Simulation summary

Crystal; Space group; Theory; Magnetic moment [μB/formula unit]
BaHgCd2GeS6; Cc; HSE06; 0.00